Calculated properties

Lu₂GeO₂ (I4/mmm)
functional: BEEF-vdW
DOS near EF (about ±0.2 eV): 0.359 states/eV per atom

Ga₅PtZr₃ (P6̄2m)
functional: rev-vdW-DF2
DOS near EF (about ±0.2 eV): 0.578 states/eV per atom

AgNb₂ (Fmmm)
functional: HSE06
DOS near EF (about ±0.2 eV): 0.543 states/eV per atom
mean Fermi speed: 5.370 10⁵ m/s
Hill-averaged shear modulus GH: 54.80 GPa
Hill-averaged Young's modulus: 146.2 GPa
Poisson's ratio νH in the Hill approximation: 0.334
polycrystalline P-wave velocity: 4.881 km s⁻¹

TiNbNi2Zn2 (P-3m1)
functional: v2-sregTM
DOS near EF (about ±0.2 eV): 0.475 states/eV per atom

ordered In₀.₂₅Al₀.₇₅Sb (I4/mmm)
functional: MS1
DOS near EF (about ±0.2 eV): 0.520 states/eV per atom

CuPd₅ (P4/mmm)
functional: LDA
DOS near EF (about ±0.2 eV): 1.774 states/eV per atom

GaPdLaCa (F4̄3m)
functional: mBEEF
DOS near EF (about ±0.2 eV): 0.720 states/eV per atom
mean Fermi speed: 4.417 10⁵ m/s

AlIn₄N₄Sb (R3m)
functional: r2SCAN
DOS near EF (about ±0.2 eV): 0.135 states/eV per atom

MgRh6Pt (C2/m), at 2.5 GPa
functional: PBEsol
DOS near EF (about ±0.2 eV): 1.155 states/eV per atom

Co5Ge3 (P63/mcm), (10-11) surface, 7.4 Å film
functional: r2SCAN
DOS near EF (about ±0.2 eV): 0.436 states/eV per atom
spin polarisation near the Fermi level: -12.90 %
maximum local spin moment: 1.756 μB

GaCu₄Lu (Cmmm)
functional: TM
DOS near EF (about ±0.2 eV): 0.462 states/eV per atom

ZrTi₂N₃ (I4/mmm)
functional: LDA
DOS near EF (about ±0.2 eV): 0.365 states/eV per atom